At the r2SCAN+rVV10 level, HfO<sub>2</sub>(001) (P4<sub>2</sub>/nmc) (distorted by relaxation) on top of Ru(10-11) (P6<sub>3</sub>/mmc) (remark: an idealized interface; this method failed its lab check) shows a clamped-ion interfacial 1/C of -0.4 m²/F and an added EOT (electronic response only) of -0.1 Å.